Cu₂SiSe₃ in Cc was studied in r²SCANh, of the electrons alone, at long wavelengths, where its linear birefringence equals 0.136 and its refraction index equals 2.923.
Within r²SCAN+rVV10, C4H10N8NiS2 in C2/c is found to have a hydrogen 1s occupation number per atom of 0.5, a centre of gravity of the occupied H 1s states with respect to the top of the valence band of -8.67 eV, a sulfur 3p occupation number per atom of 4.5 and a centre of gravity of the occupied S 3p states with respect to the top of the valence band of -2.08 eV.